Mg2Bi (P4/nmm) | r2SCAN+rVV10 | L* 78 | a* (CIELAB colour) -7 | CIELAB b* -1 | CIELAB chroma C* 7
elpasolite Cs2NaYF6 (Fm-3m) | r²SCAN | α$_e$ 4.32 | electron-polaron binding energy E$_b$ 165 meV | polaron mass for electrons 1.3 mₑ | valence-band Fröhlich constant 19.2 | average LO phonon energy 36 meV
CdBeS$_2$ (I-42d, No. 122) | AMSET without the carriers' screening of phonons (r2SCAN's bands fitted to HSE06's, with spin-orbit coupling) | relative contribution of polar optical phonons to hole scattering in the pure crystal at 600 K 97 % | thermoelectric power factor (PF) anisotropy ratio, best/worst axis, with hole doping optimized for the best axis (AMSET, T = 600 K) 1.0 | p-type PF_max (AMSET, best axis, 600 K) 11.2 μW/(cm K²) | electrical conductivity σ computed with AMSET for 10¹⁹ cm⁻³ hole doping at 600 K 9 S/cm | AMSET-calculated mobility at 600 K for a hole concentration of 10¹⁹ cm⁻³ 6 cm²/Vs
Ti$_2$Ag (I4/mmm, No. 139), -0.75% uniaxial deformation along [001] | r²SCAN | DOS within ~0.2 eV of E$_F$ 0.557 states/eV per atom | mean magnitude of the group velocity on the Fermi surface 3.815 10⁵ m/s | energy relative to the unstrained structure 0.013 meV/atom | uniaxial tensile stress (negative in compression) -0.399 GPa